1. InAl2F9 [P321]: DFT-r2SCAN phonon entropy at 50 K 14 J/(mol K), phonon entropy at 100 K 58 J/(mol K), phonon entropy at 200 K 155 J/(mol K), phonon entropy at 298 K 239 J/(mol K), phonon entropy at 600 K 420 J/(mol K), phonon entropy at 1000 K 566 J/(mol K)
2. Hf3MnN [Cmcm]: DFT-r2SCAN energy above hull (E_hull) 37 meV/atom, cohesive energy per atom 6.27 eV atom⁻¹, density of states at the Fermi level 0.66 per eV per atom, γ_bare 7.80 mJ/(mol K²), density 12.21 g/cc, formation energy with SOC -0.852 eV atom⁻¹